Formula & Space group & Case & Functional & Remark & Result & measured \\
\hline
B2 Lu1 Rh3 & No. 191 & - & SOGGA & - & computed band gap 0.00 eV & - \\
In1 Sr3 Zn2 & No. 123 & - & r2SCAN meta-GGA & - & computed band gap 0.00 eV & - \\
Im-3m Na(110) on Fd-3m LiGa(110), fit 2 & - & - & r2SCAN+rVV10 & - & work of separation 0.945 J/m²; shortest distance across 2.89 Å; contact potential -1.20 eV & - \\
Ca2 Cu1 La1 Se4 & No. 63 & - & r2SCAN+rVV10 & - & energy above hull 37 meV/atom; cohesive energy 4.86 eV/atom; density 5.06 g/cm³ & - \\
Cu1 Sr8 Zn2 & No. 2 & - & r2SCAN meta-GGA & - & nearest neighbours (Sr–Cu) 3.04 Å; nearest neighbours (Sr–Zn) 3.20 Å & - \\
Fe3Sn & I4/mmm & - & r2SCAN meta-GGA & - & magnetisation 1.65 T; spin polarisation at Fermi level -47 % & Fe3Sn (P63/mmc): saturation magnetisation 1.48 T (300 K) \\
amorphous gallium-oxygen (40 at.% Ga and 60 at.% O) & - & germanium dopant on a gallium site, mean over sites & HSE06 hybrid DFT & this method failed its lab check; a learned potential made the glass & transition level above valence band (0/-1) 3.18 eV; transition level below conduction band (0/-1) 0.57 eV; transition level above valence band (+1/-1) 3.61 eV; transition level below conduction band (+1/-1) 0.13 eV & - \\
Ho1 Li4 Sc3 Se8 & No. 166 & - & r2SCAN meta-GGA & - & energy above hull 6 meV/atom; density 4.70 g/cm³ & - \\
Al2 Pt1 Ru1 & No. 225 & - & r2SCAN meta-GGA & - & interband ε2 (3 eV) 9.2; interband ε2 (5 eV) 7.6 & - \\
P1 Pr1 S4 & No. 142 & at 600 K & r2SCAN meta-GGA & - & frequency below which heat is carried in 100 nm grains (50%) 35 cm-1; frequency below which heat is carried in 100 nm grains (90%) 72 cm-1 & - \\
Cs1 Pr1 S2 & No. 166 & - & r2SCAN and r2SCAN+rVV10 & - & static dielectric constant 12.5 & - \\
BaSrBi4 & Pm & - & r2SCAN+rVV10 & - & plasma frequency 1.63 eV; rms Fermi velocity 4.64 ×10⁵ m/s; resistivity times mean free path 94.4 ×10⁻¹⁶ Ω m²; lowest plasma frequency 0.93 eV; highest plasma frequency 2.16 eV; resistivity times mean free path along best axis 59.1 ×10⁻¹⁶ Ω m² & - \\
RbBa2PuBr8 & Pmmm & - & r2SCAN+rVV10 & - & effective density of valence states at 300 K 4.1e+20 per cm³; distance to the next valence band of its spin 0.20 eV; distance to the valence top of the other spin 0.66 eV & - \\
chalcopyrite magnesium silicon diphosphide & No. 122 & lithium dopant on a magnesium site & HSE06 hybrid DFT & further charges may be stable & transition level above valence band (0/-1) 0.35 eV; transition level below conduction band (0/-1) 1.65 eV & - \\
α-magnesium dihydride & No. 136 & - & r2SCAN meta-GGA & - & computed band gap 4.38 eV & - \\
Co5 Zn1 & No. 12 & - & r2SCAN meta-GGA & - & net magnetic moment 1.49 μB per atom & - \\
Br4 Cs2 I2 Te1 & No. 139 & - & r2SCAN+rVV10 & - & mean Bader basin volume (Cs) 39.3 Å³; mean Bader basin volume (Te) 20.4 Å³; mean Bader basin volume (I) 46.9 Å³; mean Bader basin volume (Br) 39.0 Å³ & - \\
Ce2 N1 O1 S1 & No. 156 & - & r2SCAN meta-GGA & - & nearest neighbours (Ce–N) 2.30 Å; nearest neighbours (Ce–O) 2.34 Å; nearest neighbours (Ce–S) 2.98 Å & - \\
Cu2 Na2 O4 Zr1 & No. 12 & - & HSE06 hybrid DFT & doubtful & hole mass (harmonic mean over directions) 1.875 m_e & - \\
Li2AgOsCl8 & P-1 & - & r2SCAN+rVV10 & - & electrons per atom (filled shells, Ag 4d) 9.7; band centre from the valence band top (filled shells, Ag 4d) -2.56 eV; electrons per atom (filled shells, Os 5d) 5.9; band centre from the valence band top (filled shells, Os 5d) -4.19 eV; electrons per atom (filled shells, Cl 3p) 5.4; band centre from the valence band top (filled shells, Cl 3p) -3.01 eV & - \\
Rb$_2$Mg(H$_2$P$_2$O$_7$)$_2$·2H$_2$O & No. 2 & - & r2SCAN meta-GGA & - & mean Bader basin volume (Rb) 27.1 Å³; mean Bader basin volume (Mg) 4.6 Å³; mean Bader basin volume (H) 1.5 Å³; mean Bader basin volume (P) 2.9 Å³; mean Bader basin volume (O) 17.5 Å³ & - \\
Al1 Br4 Cl6 H1 N3 P3 & No. 2 & - & r2SCAN+rVV10 & - & bulk over shear modulus 1.81; longitudinal sound speed 2.44 km/s; transverse sound speed 1.38 km/s; mean sound speed 1.53 km/s; Debye temperature 157 K; minimum lattice thermal conductivity 0.34 W/(m K) & - \\
As2Se3 & R-3m & holes & HSE06 with spin–orbit coupling & - & highest power factor over relaxation time (300 K) 25 ×10¹⁰ W/(m K² s); highest power factor over relaxation time (600 K) 59 ×10¹⁰ W/(m K² s); highest power factor over relaxation time (900 K) 88 ×10¹⁰ W/(m K² s) & - \\
CaBr$_2$·6H$_2$O & No. 150 & chlorine dopant on an oxygen site, site 3e at 0.3 0 0, in the growth that favours it most & r2SCAN+rVV10 with HSE06 band edges & - & formation energy with Fermi level at valence band top (charge +1) 1.25 eV; formation energy with Fermi level at valence band top (charge 0) 4.13 eV; formation energy with Fermi level at valence band top (charge -1) 5.23 eV & - \\